Q: What does r2SCAN give for monoclinic Zn2Ag6Mg (C2/c, No. 15)?
A: The cell volume V (36 atoms) is 603.4 Å³.

Q: What does SevenNet-l3i5 (machine-learned potential) give for orthorhombic BiPd6Eu (Cmmm, No. 65)?
A: The cell volume V (48 atoms) is 868.8 Å³.

Task: estimate the PBE result for Li6TaNbO16 (C2).
Answer: cell volume V 529.0 Å³, number of atoms in the cell 48 and volume per atom 11.02 Å³

Task: estimate the r2SCAN+rVV10 result for paraelectric SbSI.
Answer: cell volume V 361.0 Å³ and number of formula units Z 4

Q: What does SevenNet-0 (machine-learned potential) give for Cu2ZnIn2S5 (Cm)?
A: The cell volume V is 428.8 Å³ and the number of formula units Z is 2.

Q: What does MACE-MPA-0 (machine-learned potential) give for tetragonal Cu2CoAl (P4mm, No. 99)?
A: The cell volume V (4 atoms) is 47.72 Å³.

Task: estimate the r2SCAN+U result for monoclinic CuTlO (C2/c, No. 15).
Answer: cell volume V 949.0 Å³ and number of formula units Z 16

Q: What does r2SCAN give for tetragonal Re2Ce3N6 (I4/mmm, No. 139)?
A: The cell volume V is 292.6 Å³, the number of atoms in the cell is 22 and the volume per atom is 13.30 Å³.